Within r2SCAN+rVV10 with HSE06 band edges, monolayer PdSe2/HfSiS (remark: this method failed a lab check: a barrier's change between two contacts, against spectra) is found to have an electron barrier of 0.996 eV and a hole barrier of 1.249 eV.
Within r2SCAN with HSE06 band edges, Ti5Si3/Si(110), with segregated C (remark: this method failed its lab check) is found to have an electron barrier of 0.45 eV and a hole barrier of 0.67 eV.
Within r2SCAN+rVV10 with HSE06 band edges, monolayer SnSe2/TiS2 (remark: this method failed a lab check: a barrier's change between two contacts, against spectra) is found to have an electron barrier of 0.743 eV and a hole barrier of 0.692 eV.
monolayer GaS/Pt(111) was studied in r2SCAN+rVV10 with HSE06 band edges (remark: this method failed a lab check: a barrier's change between two contacts, against spectra), where its electron barrier equals 1.104 eV and its hole barrier equals 2.171 eV.
the cubic Ag(100)/orthorhombic Sb2S3(100) interface was studied in r2SCAN+rVV10 with HSE06 band edges (remark: this method failed a lab check: a barrier's change between two metals on one substrate), where its electron barrier equals 0.312 eV and its hole barrier equals 1.47 eV.
Within r2SCAN with HSE06 band edges, RhGa/H-terminated diamond(001) (remark: this method failed its lab check) is found to have an electron barrier of 4.91 eV and a hole barrier of 0.38 eV.
Within r2SCAN+rVV10 with HSE06 band edges, the hexagonal Ti3AlC2(0001)/tetragonal SrTiN2(001) interface (remark: this method failed a lab check: a barrier's change between two metals on one substrate) is found to have an electron barrier of -0.12 eV and a hole barrier of 2.04 eV.
Within r2SCAN with hybrid band edges, a-Sc0.8Ba0.2O1.4/InSb (remark: a learned potential made the glass; this method failed its lab check) is found to have an electron barrier of 3.258 eV and a hole barrier of 2.333 eV.